Computed values

## Li4PbP2 in R-3m
r²SCAN results
conventional cell volume (hexagonal axes): 400.8 Å³
number of formula units Z: 3

## SrFe2HfO6 in R32
SevenNet-0 (machine-learned potential) results
conventional cell volume (hexagonal axes, 30 atoms): 355.8 Å³

## Mo3O3Cl11 in Cm
r²SCAN+U+rVV10 results
cell volume: 836.7 Å³
number of formula units Z: 2
volume per atom: 24.61 Å³

## CsTlClI in P4mm
r²SCAN results
conventional cell volume (4 atoms): 186.9 Å³

## Ru3Rh2Al5 in P2/m
BEEF-vdW results
conventional cell volume: 136.0 Å³
number of formula units Z: 1

## LiMn2AsS in P4/nmm
r²SCAN results
cell volume V: 190.1 Å³
number of atoms in the cell: 10

## skutterudite LaRu4P12
r²SCAN+D3(BJ)-ATM results
unit cell volume: 523.3 Å³
number of atoms in the cell: 34
volume per atom: 15.39 Å³

## La3LuAu4O4 in I4mm
r²SCAN results
unit cell volume: 472.5 Å³
number of formula units Z: 2
volume per atom: 19.69 Å³

## antimony(III) telluride in Fdd2
TPSS results
unit-cell volume (40 atoms): 1379 Å³

## ZrSnO3 in P21/c
r²SCAN+rVV10 results
unit cell volume (20 atoms): 288.8 Å³

## BaPbSn in Pnma
r²SCAN+rVV10 results
unit cell volume: 881.0 Å³
number of atoms in the cell: 24

## IrSn4 in Ccce
mBEEF results
unit cell volume (Z = 4): 453.7 Å³